Crystal & Space group & Theory & Mean interband ε2 from 800 to 2500 nm \\
\hline
ScPd6In & P4/mmm, no. 123 & r2SCAN & 32 \\
Y3Au2Al7 & R-3m, no. 166 & r2SCAN & 31 \\
Zr2NbIn & P4/mmm & r2SCAN & 30 \\
NbRuPd & Cmcm, no. 63 & r2SCAN & 34 \\
Ru2ZrIn & P4/mmm, no. 123 & r2SCAN & 15 \\
TbVB4 & Pbam & r2SCAN & 27 \\
TaTe2 (tantalum ditelluride) & Pnma, no. 62 & r²SCAN+rVV10 & 19 \\
Ca5MgZn2 & I4/mcm, no. 140 & r2SCAN & 29 \\
SrGa2Al2 & I4/mmm, no. 139 & r2SCAN & 20 \\
ZrCuGe2 & P4/nmm, no. 129 & r2SCAN & 28 \\
ScRu2Ga2 & P4/mbm, no. 127 & r2SCAN & 35 \\
TiTaGe2As2 & P4mm, no. 99 & r2SCAN & 18 \\
Ni2IrSb & P4/mmm, no. 123 & r2SCAN & 34 \\
Zr3TaSi2 & Fmm2, no. 42 & r2SCAN & 36 \\
NdNiAl4 & Cmcm, no. 63 & r2SCAN & 38 \\
Hf3Pd2Al7 & R-3m, no. 166 & r2SCAN & 30 \\
YAgGa3 & I-4m2, no. 119 & r2SCAN & 33 \\
ScMnCoC2 & I-4m2 & r2SCAN & 23 \\
Ru2MnGe & P4/mmm, no. 123 & r2SCAN & 31 \\
Ba2Mg3ZnGe4 & P-4m2, no. 115 & r2SCAN & 8.8 \\
TbRuGe & Pnma, no. 62 & r2SCAN & 27 \\
SrPdCu4 & F-43m, no. 216 & r2SCAN & 41 \\
YIr3B2 & P6/mmm & r2SCAN & 31 \\
TiCu2Au2 & C2/m & r2SCAN & 31 \\